At the r2SCAN with HSE06 band edges level, interstitial Cu in alpha-TeO2 [P41212] shows an unpaired-spin count for q = +3 of 0.00, an unpaired-spin count for q = +2 of 1, an unpaired-spin count for q = +1 of 0.00 and an unpaired-spin count for q = -1 of 0.00.
At the r2SCAN with HSE06 band edges level, a vacant Mg site in double perovskite calcium magnesium tungstate (remark: further charges may be stable) shows an unpaired-spin count for q = +4 of 0.00, an unpaired-spin count for q = +2 of 0.00, an unpaired-spin count for q = -1 of 1 and an unpaired-spin count for q = -2 of 0.00.
At the r2SCAN+rVV10 with HSE06 band edges level, a substitutional Sn impurity at the Bi site in LaBi3Se6 [P21/m] (Wyck. 2e, frac. coords [0.6, 0.25, 0.15]) shows an unpaired-spin count for q = +1 of 0.00, an unpaired-spin count for q = 0 of 1 and an unpaired-spin count for q = -1 of 0.00.
At the r2SCAN with HSE06 band edges level, a substitutional Mn impurity at the Li site in ilmenite lithium niobate (remark: further charges may be stable) shows an unpaired-spin count for q = +5 of 1, an unpaired-spin count for q = +4 of 2, an unpaired-spin count for q = +3 of 3, an unpaired-spin count for q = +2 of 4 and an unpaired-spin count for q = +1 of 5.
At the r2SCAN+rVV10 with HSE06 band edges level, O on Cl's site in ScOCl [Pmmn] shows an unpaired-spin count for q = +1 of 0.00, an unpaired-spin count for q = 0 of 1 and an unpaired-spin count for q = -1 of 0.00.
At the r2SCAN with HSE06 band edges level, Se vacancy in BaAgSeF [P4/nmm] shows an unpaired-spin count for q = +2 of 0.00, an unpaired-spin count for q = +1 of 1 and an unpaired-spin count for q = 0 of 0.00.
According to r2SCAN with HSE06 band edges, a substitutional Sn impurity at the Sb site in schafarzikite-type MgSb2O4 (remark: further charges may be stable) has an unpaired-spin count for q = 0 of 1 and an unpaired-spin count for q = -1 of 0.00.
At the r2SCAN+rVV10 with HSE06 band edges level, the Se self-interstitial in Mg3TeSe2 [Cc] shows an unpaired-spin count for q = +2 of 0.00, an unpaired-spin count for q = +1 of 1, an unpaired-spin count for q = 0 of 0.00 and an unpaired-spin count for q = -2 of 0.00.
At the r2SCAN+rVV10 with HSE06 band edges level, a vacant H site in C16H14CuIN2S3 [P-1] (Wyckoff site 2i, x = 0.18, y = 0.92, z = 0.2) (remark: further charges may be stable) shows an unpaired-spin count for q = 0 of 1 and an unpaired-spin count for q = -1 of 0.00.
At the r2SCAN with HSE06 band edges level, La on Sr's site in Sr3WO6 [P21/c] (site 2a at 0 0 0) (remark: further charges may be stable) shows an unpaired-spin count for q = +1 of 0.00 and an unpaired-spin count for q = 0 of 1.
At the r2SCAN+rVV10 with HSE06 band edges level, antisite Se on the Zn sublattice in ordered ZnTe0.5Se0.5 [I-42d] shows an unpaired-spin count for q = +2 of 0.00, an unpaired-spin count for q = +1 of 1, an unpaired-spin count for q = 0 of 0.00, an unpaired-spin count for q = -1 of 1 and an unpaired-spin count for q = -2 of 0.00.
At the r2SCAN with HSE06 band edges level, interstitial O in SrZr(PO4)2 [P-1] shows an unpaired-spin count for q = +2 of 0.00, an unpaired-spin count for q = +1 of 1, an unpaired-spin count for q = 0 of 0.00 and an unpaired-spin count for q = -2 of 0.00.
At the r2SCAN with HSE06 band edges level, a B interstitial defect in ceria (CeO2) (remark: further charges may be stable) shows an unpaired-spin count for q = +3 of 0.00 and an unpaired-spin count for q = +2 of 1.
According to r2SCAN+rVV10 with HSE06 band edges, V on La's site in BaLaAuTeSe2 [Cmcm] (remark: further charges may be stable) has an unpaired-spin count for q = +1 of 1, an unpaired-spin count for q = 0 of 2 and an unpaired-spin count for q = -1 of 3.
At the r2SCAN with HSE06 band edges level, a substitutional C impurity at the O site in tetragonal barium molybdate (remark: further charges may be stable) shows an unpaired-spin count for q = +4 of 0.00, an unpaired-spin count for q = +2 of 0.00, an unpaired-spin count for q = +1 of 1, an unpaired-spin count for q = 0 of 0.00, an unpaired-spin count for q = -1 of 1 and an unpaired-spin count for q = -2 of 0.00.
At the r2SCAN with HSE06 band edges level, a substitutional N impurity at the O site in thallium formate (TlHCO2) [Pnna] shows an unpaired-spin count for q = +1 of 0.00, an unpaired-spin count for q = 0 of 1 and an unpaired-spin count for q = -1 of 0.00.